1. Rh₃Pt [Pm3̄m]: DFT-r2SCAN V_zz at the Rh nucleus 0.20 ×10²¹ V/m², asymmetry parameter η of the Rh EFG tensor 0.00, V_zz at the Pt nucleus 0.00 ×10²¹ V/m²
2. La₆YAl [P4/mmm]: DFT-r2SCAN V_zz at the Y nucleus -3.05 ×10²¹ V/m², asymmetry parameter η of the Y EFG tensor 0.00, V_zz at the Al nucleus 0.47 ×10²¹ V/m², asymmetry parameter η of the Al EFG tensor 0.00, magnitude of the Al quadrupole coupling constant 1.65 MHz, highest ν_NQR(Al) 0.495 MHz
3. C₂H₁₀N₂OS₃W [P2₁/c]: r²SCAN+rVV10 V_zz at the W nucleus -6.14 ×10²¹ V/m², asymmetry parameter η of the W EFG tensor 0.73, V_zz at the O nucleus -1.07 ×10²¹ V/m², asymmetry parameter η of the O EFG tensor 0.74, magnitude of the O quadrupole coupling constant 0.662 MHz, highest ν_NQR(O) 0.183 MHz
4. Dy₂MgGe₂ [P4/mbm]: DFT-r2SCAN V_zz at the Mg nucleus -0.39 ×10²¹ V/m², asymmetry parameter η of the Mg EFG tensor 0.00, magnitude of the Mg quadrupole coupling constant 1.87 MHz, highest ν_NQR(Mg) 0.562 MHz, V_zz at the Ge nucleus 9.58 ×10²¹ V/m², asymmetry parameter η of the Ge EFG tensor 0.84
5. Ca₃Au₄Zn₂In₂ [P3̄m1]: DFT-r2SCAN V_zz at the Zn nucleus 4.55 ×10²¹ V/m², asymmetry parameter η of the Zn EFG tensor 0.00, magnitude of the Zn quadrupole coupling constant 13.4 MHz, highest ν_NQR(Zn) 4.03 MHz, V_zz at the In nucleus 1.18 ×10²¹ V/m², asymmetry parameter η of the In EFG tensor 0.00
6. NiGaCm₃S₇ [P6₃]: DFT-r2SCAN V_zz at the Ni nucleus 1.40 ×10²¹ V/m², asymmetry parameter η of the Ni EFG tensor 0.01, magnitude of the Ni quadrupole coupling constant 5.47 MHz, highest ν_NQR(Ni) 2.74 MHz, V_zz at the Ga nucleus -0.121 ×10²¹ V/m², asymmetry parameter η of the Ga EFG tensor 0.29
7. TlBiSnS₃ [P2₁/m]: r²SCAN+rVV10 V_zz at the Tl nucleus -5.72 ×10²¹ V/m², asymmetry parameter η of the Tl EFG tensor 0.39, V_zz at the Bi nucleus -6.32 ×10²¹ V/m², asymmetry parameter η of the Bi EFG tensor 0.76, magnitude of the Bi quadrupole coupling constant 64.5 MHz, highest ν_NQR(Bi) 10.2 MHz
8. La3AuGa3Ge2 [P-62m]: DFT-r2SCAN V_zz at the La nucleus 5.40 ×10²¹ V/m², asymmetry parameter η of the La EFG tensor 0.45, magnitude of the La quadrupole coupling constant 26.9 MHz, highest ν_NQR(La) 5.64 MHz, V_zz at the Ga nucleus -4.02 ×10²¹ V/m², asymmetry parameter η of the Ga EFG tensor 0.61